{"compound": "GaSbS4", "space_group": "P2/m", "method": "AMSET without the carriers' screening of phonons (r²SCAN's bands fitted to HSE06's, with spin-orbit coupling)", "fraction of electron scattering due to polar phonons in the pure crystal at 900 K [%]": 97, "AMSET n-type PF_best/PF_worst at 900 K and the optimal doping for the best axis": 10.8, "n-type PF_max at 900 K (AMSET, best axis) [μW/(cm K²)]": 16.6, "n-type electrical conductivity from AMSET at a carrier density of 10¹⁹ cm⁻³ and T = 900 K [S/cm]": 24, "AMSET-calculated mobility at 900 K for an electron concentration of 10¹⁹ cm⁻³ [cm² V⁻¹ s⁻¹]": 15}